Calculated properties

| Compound | Space group | Functional | Result |
|---|---|---|---|
| C11H11N3O | #2 | r2SCAN+rVV10 | NN H–N separation 1.02 angstrom; NN C–H separation 1.08 angstrom; NN C–O separation 1.24 angstrom; NN C–N separation 1.33 angstrom; minimum N–N interatomic distance 1.35 angstrom; minimum C–C interatomic distance 1.38 angstrom |
| MnFeGe | #62 | r2SCAN meta-GGA | main component V_zz of the EFG tensor at Mn 3.84 ×10²¹ V/m²; EFG asymmetry (Mn) 0.11; magnitude of the Mn quadrupole coupling constant 30.6 MHz; highest NQR transition frequency for Mn 9.16 MHz; main component V_zz of the EFG tensor at Fe -3.88 ×10²¹ V/m²; EFG asymmetry (Fe) 0.35 |